[PBEsol] tetragonal ordered Hf0.5Ti0.5N (P4/mmm): unit cell volume (4 atoms) = 42.17 Å³
[PET-OMat-S (machine-learned potential)] monoclinic Sn5GeSi2 (Cm): unit cell volume = 489.7 Å³, number of formula units Z = 2
[vdW-DF3-opt1] trigonal CsGeP (P3m1): unit cell volume (Z = 1) = 84.69 Å³, volume per atom = 28.23 Å³
[r²SCAN] NaCdF3 (P-31c): unit cell volume = 296.6 Å³, number of atoms in the cell = 20
[PBE+D3(BJ)] Cd3HgS4 (Pm): unit cell volume = 203.0 Å³, number of atoms in the cell = 8
[r²SCAN] Ba2W3O10 (C2/m): unit cell volume (Z = 4) = 811.8 Å³, volume per atom = 13.53 Å³
[r2SCAN+rVV10] hexagonal InAs4O6I (P6/mmm): unit cell volume = 221.3 Å³, number of atoms in the cell = 12, volume per atom = 18.44 Å³
[r²SCAN] LaFe2Ge2 (I4/mmm): unit cell volume (Z = 2) = 183.3 Å³
[r²SCAN] monoclinic Ti2Au3Al (P2/m): unit cell volume = 400.3 Å³, number of atoms in the cell = 24
[r²SCAN] Ag6AlF12 (R-3): unit cell volume (hexagonal axes, Z = 3) = 790.6 Å³
[r2SCAN+rVV10] rhombohedral Cs3LiNp3Se8 (R-3m): unit cell volume (hexagonal axes, 45 atoms) = 1516 Å³, volume per atom = 33.69 Å³
[PBE+U] orthorhombic Sr2LaNiO5 (Cmc21): unit cell volume = 603.4 Å³, number of atoms in the cell = 36
[HISS] In5GaAs2Bi4 (C2): unit cell volume = 789.7 Å³, number of formula units Z = 2, volume per atom = 32.90 Å³
[PBE] cubic CsSe2O6 (Fd-3m): unit cell volume (Z = 8) = 985.3 Å³
[PBEsol] LaAg4Si2 (I4/mmm): unit cell volume = 258.5 Å³, number of formula units Z = 2
[PBEsol] monoclinic Cu3AsSSe3 (Cm): unit cell volume (16 atoms) = 323.5 Å³
[r²SCAN] cubic La3Co4Si4 (I-43m): unit cell volume = 390.7 Å³, number of formula units Z = 2, volume per atom = 17.76 Å³
[PBE] tetragonal CoGa3 (P42/mnm): unit cell volume (16 atoms) = 254.1 Å³, volume per atom = 15.88 Å³
[r²SCAN] Ta9Co8CuGa2Ge7 (I-4m2): unit cell volume (Z = 2) = 824.0 Å³
[Stillinger-Weber (force field)] Zn4SSe2Te (P3m1): unit cell volume = 189.2 Å³, number of formula units Z = 1
[AM05] cubic MgHfPb2O6 (F-43m): unit cell volume (40 atoms) = 569.1 Å³, volume per atom = 14.23 Å³
[PET-MAD-S 1.6+D3(BJ) (machine-learned potential)] trigonal CdAt2 (P-3m1): unit cell volume = 112.6 Å³, number of atoms in the cell = 3
[HSE06] orthorhombic BaMg2Se2S (Imm2): unit cell volume = 302.6 Å³, number of formula units Z = 2
[PET-OMat-S (machine-learned potential)] rhombohedral Co2Pt5Ni3Si5 (R3m): unit cell volume (hexagonal axes, 45 atoms) = 657.1 Å³, volume per atom = 14.60 Å³
[SevenNet-l3i5+D3(BJ) (machine-learned potential)] aluminate sodalite Cd4Al6O12S: unit cell volume = 702.1 Å³, number of formula units Z = 2, volume per atom = 15.26 Å³
[PBEsol] tetragonal Ti5TaSb2 (P-4m2): unit cell volume (Z = 1) = 137.9 Å³, volume per atom = 17.24 Å³
[PBE] orthorhombic PtSn4 (Ccce): unit cell volume (Z = 4) = 492.8 Å³
[PBEsol] tetragonal CsBiNb2O7 (P4/mmm): unit cell volume = 169.3 Å³, number of formula units Z = 1, volume per atom = 15.39 Å³
[PBEsol] cubic MnRh (Pm-3m): unit cell volume = 26.66 Å³, number of formula units Z = 1
[PBEsol] CuIn4AlS8 (P-42m): unit cell volume (Z = 1) = 328.5 Å³, volume per atom = 23.47 Å³
[PBEsol] tetragonal BaMgO2 (P4/nmm): unit cell volume (8 atoms) = 118.8 Å³, volume per atom = 14.85 Å³
[HSE06] orthorhombic Cs3Ba(PO4)Te (Pmc21): unit cell volume (20 atoms) = 546.6 Å³, volume per atom = 27.33 Å³